Computed values

- Al3 Au2 Sr1 (space group P6/mmm, #191): r2SCAN meta-GGA formation energy from the elements -0.58 eV per atom
- rock-salt calcium telluride (space group Fm$\bar{3}$m, #225): r2SCAN shifted to the HSE06 gap + spin-orbit coupling refractive index in the long-wavelength limit 2.41, electronic contribution to the dielectric constant 5.83, refractive index at 589 nm 2.59, direct absorption edge (α = 1 μm⁻¹) 3.28 eV, calculated absorption onset relative to the band gap 1.27 eV, direct absorption edge (α = 10 μm⁻¹) 3.45 eV
- C4H6AuClN2 (space group P-1): r2SCAN+rVV10 formation energy from the elements -0.13 eV per atom
- Zn2Mo3O8 (space group P63mc): Boltzmann equation in r2SCAN+U wave-like tunneling fraction of the lattice thermal conductivity at room temperature from the Boltzmann transport equation with r2SCAN+U 3.37 %, lattice thermal conductivity anisotropy κ$_{max}$/κ$_{min}$ at room temperature (r2SCAN+U, BTE) 1.60, r2SCAN+U BTE phonon thermal conductivity κ$_{ph}$ in the direction of poorest heat conduction at room temperature 7.12 W/(m·K), mean fractional linewidth ⟨Γ/ω⟩ at room temperature from the r2SCAN+U phonon Boltzmann equation 1.29 %, directionally averaged κ$_{L}$ at room temperature (BTE, r2SCAN+U) 9.95 W/(m·K)